{"formula": "Ti5NbAl2C4", "sg": "P3m1", "case": "V_{C}⁰ (site 4 of 4), 48-atom cell, from the pure elements", "xc": "GGA-PBEsol", "energy of formation [eV]": 2.4}
{"formula": "WMo3S4Te4", "sg": "P-6m2", "case": "S_{Te}⁰ (site 2 of 2), 48-atom cell, from the pure elements", "xc": "DFT-LDA", "remark": "doubtful: it includes the strain energy of another functional's geometry", "energy of formation [eV]": -1.3}